Calculated properties

1. LaZnGa2Al4 (P4/mmm): r²SCAN+SOC unit cell volume 154.3 Å³, number of atoms in the cell 8, volume per atom 19.28 Å³
2. Sr2TaNbF14 (Pm): DFT-PBEsol unit cell volume 235.7 Å³, number of atoms in the cell 18
3. Sn2ZrS3Te3 (P3m1): rev-vdW-DF2 unit cell volume 243.4 Å³, number of formula units Z 1
4. GaLaSiN (P4/nmm): r²SCAN+SOC unit cell volume 142.8 Å³, number of atoms in the cell 8
5. Lu2CCl2 (R-3m): PET-OMAD-S+D3(BJ) (machine-learned potential) unit cell volume (hexagonal axes, Z = 3) 281.3 Å³
6. Ir3GdB4 (P6_3/m): PBE+U unit cell volume (16 atoms) 185.6 Å³, volume per atom 11.60 Å³
7. TiCl4 (P2_1/c): PET-OMATPES (a learned potential that was trained on r²SCAN), at its own relaxed structure and not DFT's unit cell volume (Z = 4) 644.4 Å³, volume per atom 32.22 Å³
8. Cu2MgSiS2Se2 (Fmm2): HSE12 unit cell volume (32 atoms) 653.1 Å³, volume per atom 20.41 Å³
9. HfTi7Si7Ge (Pm): DFT-PBE unit cell volume 247.0 Å³, number of formula units Z 1, volume per atom 15.44 Å³
10. Cd2AlAg3Ba3Ge6 (F222): DFT-PBEsol (remark: doubtful: it relaxed to a cell whose proportions differ from the given one's by over 8%) unit cell volume 1363 Å³, number of atoms in the cell 60
11. Cr2Ba2N5 (I2_13): DFT-r2SCAN unit cell volume 597.2 Å³, number of atoms in the cell 36
12. ZnHg2PbTe4 (P-4m2): DFT (LDA) unit cell volume (8 atoms) 273.1 Å³, volume per atom 34.13 Å³